DFT results

At the r2SCAN with HSE06 band edges level, the Mg_In defect in rhombohedral In2(CN2)3 in R-3c, No. 167 (in equilibrium with the competing phases the host would decompose into) (remark: further charges may be stable) shows an E_form (EF at midgap) of 1.09 eV.
At the r2SCAN with HSE06 band edges level, the V_As defect in cubic tantalum ruthenium arsenide (TaRuAs) in F-43m, No. 216 (at the chemical potential limit most favorable to the defect) shows an E_form (EF at midgap) of 4.41 eV.
According to r2SCAN with HSE06 band edges, the Lu_Sr defect in orthorhombic SrLu2O4 (strontium lutetium oxide) in Pnma, No. 62 (at the chemical potential limit most favorable to the defect) (remark: further charges may be stable) has an E_form (EF at midgap) of -0.41 eV.
According to r2SCAN with HSE06 band edges, the V_Se defect in monoclinic copper gold selenide (CuAuSe4) in P21/m, No. 11 (2e (0.57, 0.25, 0.63), under optimal growth conditions for forming this defect) has an E_form (EF at midgap) of 1.32 eV.
According to r2SCAN with HSE06 band edges, N on S's site in BiGaIr2S6 in P21/m (site 2e at 0.05 0.25 0.8, in the growth that favours it most) has an E_form (EF at midgap) of 2.40 eV.
At the r2SCAN with HSE06 band edges level, the V_Al defect in monoclinic ordered In0.75Al0.25N in Cm, No. 8 (in equilibrium with the competing phases the host would decompose into) (remark: further charges may be stable) shows an E_form (EF at midgap) of 3.95 eV.
At the r2SCAN with HSE06 band edges level, Rb vacancy in RbZn4(BO3)3 in P2/c (in the growth that favours it most) (remark: further charges may be stable) shows an E_form (EF at midgap) of 1.07 eV.
At the r2SCAN with HSE06 band edges level, the H_i defect in monoclinic Ga2Si2O7 in P21/c, No. 14 (at the chemical potential limit most favorable to the defect) shows an E_form (EF at midgap) of 0.53 eV.
At the r2SCAN+rVV10 with HSE06 band edges level, Cd on Cu's site in CuCdAlTe3 in Cm (in the growth that favours it most) shows an E_form (EF at midgap) of 0.66 eV.
According to r2SCAN+rVV10 with HSE06 band edges, the N_P defect in monoclinic strontium phosphide (Sr5P8) in C2/m, No. 12 (most favourable growth environment for this defect, position 4i, (x, y, z) = (0.29, 0, 0.74)) has an E_form (EF at midgap) of 1.23 eV.
At the r2SCAN+rVV10 with HSE06 band edges level, the Al_Zn defect in orthorhombic ordered Mg0.5Zn0.5Se in Pmn21, No. 31 (at the chemical potential limit most favorable to the defect) shows an E_form (EF at midgap) of -0.34 eV.
According to r2SCAN with HSE06 band edges, the Pb_i defect in orthorhombic lead zirconate (at the chemical potential limit most favorable to the defect) has an E_form (EF at midgap) of 4.05 eV.
At the r2SCAN+rVV10 with HSE06 band edges level, the F_Se defect in orthorhombic cesium thulium zinc selenide (CsTmZnSe3) in Cmcm, No. 63 (8f site at (0, 0.38, 0.56), most favorable growth conditions for the defect) shows an E_form (EF at midgap) of 1.30 eV.
According to r2SCAN with HSE06 band edges, the Ti_Lu defect in monoclinic lutetium titanium oxide (Lu2Ti4O11) in C2/c, No. 15 (at the chemical potential limit most favorable to the defect) (remark: further charges may be stable) has an E_form (EF at midgap) of -0.50 eV.
At the r2SCAN with HSE06 band edges level, S vacancy in CdZn2S3 in Cc (site 4a at 0.14 0.26 0.87, in the growth that favours it most) (remark: further charges may be stable) shows an E_form (EF at midgap) of 1.80 eV.
At the r2SCAN with HSE06 band edges level, the S_Hg defect in monoclinic ordered Hg0.5Zn0.5S in Cm, No. 8 (Wyckoff position 2a at (0, 0, 0), chemical potentials most favourable to the defect) (remark: further charges may be stable) shows an E_form (EF at midgap) of 1.64 eV.
At the r2SCAN with HSE06 band edges level, the H_i defect in monoclinic SrHg2O2Cl2 in P21/c, No. 14 (in equilibrium with the competing phases the host would decompose into) (remark: further charges may be stable) shows an E_form (EF at midgap) of 0.51 eV.
According to r2SCAN with HSE06 band edges, the V_Ga defect in rhombohedral CdGa4As4S in R3m, No. 160 (Wyckoff position 3a at (0, 0, 0.6), chemical potentials most favourable to the defect) (remark: further charges may be stable) has an E_form (EF at midgap) of 1.93 eV.
According to r2SCAN with HSE06 band edges, F vacancy in α-YSF in P4/nmm (in the growth that favours it most) has an E_form (EF at midgap) of -0.32 eV.
At the r2SCAN with HSE06 band edges level, the Li_Mg defect in beta-magnesium pyrophosphate in C2/m, No. 12 (at the chemical potential limit most favorable to the defect) (remark: further charges may be stable) shows an E_form (EF at midgap) of -0.39 eV.
At the r2SCAN with HSE06 band edges level, Hg vacancy in HgP2 in Pna21 (in the growth that favours it most) (remark: further charges may be stable) shows an E_form (EF at midgap) of 0.93 eV.
At the r2SCAN with HSE06 band edges level, the As_Te defect in orthorhombic platinum tin telluride (PtSnTe) in Pca21, No. 29 (at the chemical potential limit most favorable to the defect) shows an E_form (EF at midgap) of 0.67 eV.
At the r2SCAN with HSE06 band edges level, the V_O defect in orthorhombic NaBaP3O9 in P212121, No. 19 (Wyckoff position 4a at (0.18, 0.69, 0.13), chemical potentials most favourable to the defect) (remark: further charges may be stable) shows an E_form (EF at midgap) of 1.16 eV.
According to r2SCAN with HSE06 band edges, the Al_Mg defect in bridgmanite (magnesium metasilicate) in Pnma, No. 62 (at the chemical potential limit most favorable to the defect) (remark: further charges may be stable) has an E_form (EF at midgap) of 0.66 eV.